Task: estimate the HSE06 result for MgCuAgI4 (magnesium copper silver iodide) (Ama2).
Answer: total energy with respect to the I-4-ordered phase 6.088 meV/atom